We ran r2SCAN with HSE06 band edges on a Be-site vacancy in CdBe2Se3 (Fdd2) (8a position (0, 0, 0.5), optimal growth conditions for forming this defect) (remark: further charges may be stable) and found that its defect formation energy ΔH_D,q (q = -1, E_F = E_V) is 2.16 eV and its defect formation energy ΔH_D,q (q = -2, E_F = E_V) is 3.31 eV.
We ran r2SCAN with HSE06 band edges on Mg on Ga's site in Cu2GaBS4 (I-4) and found that its (-1/0) defect level above the top of the valence band is 0.12 eV and its (-1/0) defect level below the bottom of the conduction band is 2.96 eV.
When Cs2PbTa6Cl18 (R-3) is calculated with DFT (r2SCAN), the shortest Ta–Cl bond length is 2.46 Å, the shortest Pb–Cl bond length is 2.92 Å and the shortest Cs–Cl bond length is 3.55 Å.
We ran r2SCAN+U on the (101) AgCoPtO4 surface (Imma) (a half layer of Co termination above Ag) and found that its E − E_VBM of occupied surface states is 0.46 eV, its depth of empty surface states below the conduction band minimum is 0.75 eV and its mean in-plane tensile surface stress is -0.1 N/m.
When Ca2Pd3O8 (C2/m) is calculated with DFT (r2SCAN), the specific heat c_v at 298 K is 0.459 kJ/(kg K).
When RhPdZnSn (F-43m) is calculated with DFT (r2SCAN), the DOS at the Fermi level is 0.51 per eV per atom.
We ran hybrid DFT (HSE06) on Zn on Si's site in Si2ON2 (Cmc21) and found that its (-1/0) defect level above the top of the valence band is 1.20 eV, its (-1/0) defect level below the bottom of the conduction band is 5.39 eV, its (-2/-1) defect level above the top of the valence band is 1.92 eV and its (-2/-1) defect level below the bottom of the conduction band is 4.67 eV.
When a Zn-site vacancy in spinel ZnIn2O4 is calculated with r2SCAN with HSE06 band edges, the unpaired-electron count n_unp at a net charge of -1 is 1 and the unpaired-electron count n_unp at a net charge of -2 is 0.00.
When the (011) K4SnSe4 surface (Pnma) is calculated with r2SCAN+rVV10, the VBM depth below vacuum is 4.19 eV.
When the (11-20) BaGaSnH surface (P3m1) (d_slab = 4.5 Å) is calculated with HISS+SOC, the surface electron affinity (EA) is 3.15 eV.
We ran r2SCAN+rVV10 shifted to the HSE06 gap on PdCl5 (P-1) and found that its calculated absorption edge offset above E_g is 0.22 eV, its photon energy hν at the 10 per micron onset of direct absorption is 1.96 eV, its direct absorption coefficient at 589 nm is 26 per μm and its limiting efficiency of a 0.5-micrometre-thick solar cell based on the direct absorption spectrum is 22.4 %.
We ran DFT (LDA) on CaTiH5 (Imma) (remark: doubtful: it includes the strain energy of another functional's geometry) and found that its ΔH_f is -0.27 eV per atom.
We ran r2SCAN+rVV10 on amorphous aluminum silicon magnesium oxide (Al0.5Si0.39Mg0.11O1.64) (remark: a learned potential made the glass) and found that its high-frequency relative permittivity (ε_∞) is 2.56 and its static relative permittivity is 7.11.
We ran r2SCAN+rVV10 on TlAgPdBr5 (C2/c) and found that its avg. Bader vol. (Tl) is 33.0 Å^3, its avg. Bader vol. (Ag) is 20.9 Å^3, its avg. Bader vol. (Pd) is 15.6 Å^3 and its avg. Bader vol. (Br) is 33.2 Å^3.
When CuAlGeS4 (I-4) is calculated with DFT (r2SCAN), the conduction-band effective mass is 0.91 m0.
We ran DFT (r2SCAN) on W2Mo (Cmmm) and found that its lowest Γ-point phonon frequency excluding acoustic modes (imaginary reported as negative) is 123.1 cm⁻¹.
When a-Te-Ge-As (36 at.% Ge and 22 at.% As, balance Te) is calculated with r2SCAN with HSE06's shift (remark: a learned potential made the glass), the n at 1550 nm is 4.366.
We ran DFT-PBEsol on SbAlAs2 (P3m1) and found that its mean atomic volume is 28.0 A^3/atom.
We ran DFT (r2SCAN) on H at an interstitial site adjacent to F replacing O in monoclinic ZrO2 (P2_1/c) and found that its (0/+2) defect level above the top of the valence band is 2.99 eV.
We ran HSE06 + SOC on LaOSe (Cmce) and found that its 900 K thermoelectric power (TEP) without doping is -127 uV/K.
When PbTaSe2 (P-6m2) is calculated with DFT (r2SCAN), the wavelength of the dip in R(λ) is 460 nm and the reflectivity at the dip wavelength is 35 %.
We ran DFT (r2SCAN) on U2TiS5 (Pnma) and found that its mean atomic volume is 19.8 A^3/atom.
When Cd2Pb2SSe3 (P3m1) is calculated with DFT (LDA), the mean atomic volume is 30.3 A^3/atom.
When Tb2Tl (Pmmn) is calculated with DFT (r2SCAN), the shortest Tb–Tl bond length is 3.06 Å and the shortest Tb–Tb bond length is 3.19 Å.
We ran rSCAN on BaTaO3 (Pm-3m) and found that its near-Fermi-level density of states (DOS, window half-width ≈ 0.4 eV) is 0.235 states/eV per atom.
When Zr2TiSn (P4/mmm) is calculated with DFT-PBEsol, the bulk modulus B_0 is 110 GPa.
We ran DFT-PBEsol on Ir6Zn3AlGa2 (Immm) and found that its mean atomic volume is 13.4 A^3/atom.
When Mg10Zn2Sc (P1) (near configuration) is calculated with PET-OMAD-S (machine-learned potential), the pair interaction energy E_int (negative values indicate attraction) is 0.137 eV.
When K4Ga3BC4 (Imm2) is calculated with hybrid DFT (HSE06), the directionally averaged hole effective mass (harmonic mean) is 0.354 m0.
We ran r2SCAN+rVV10 on RbNaAuAs (P2_1/m) and found that its effective hole mass parallel to b is 0.52 m0, its valence-band hole effective mass at an angle of 18° to c is 1.9 m0 and its m_h* (18° from a*) is 2.5 m0.
When Ca2Sc2O5 (C2/m) is calculated with DFT (r2SCAN), the ρ_calc is 3.44 g/cc and the cohesive energy per atom is 6.48 eV per atom.
When MnPt15Cu4 (P4/mmm) is calculated with DFT (r2SCAN), the principal EFG component V_zz at the Mn site is -0.34 ×10²¹ V/m², the Mn-site field-gradient asymmetry parameter is 0.00, the unsigned quadrupole coupling constant (QCC) of Mn is 2.69 MHz and the highest NQR transition frequency for Mn is 0.806 MHz.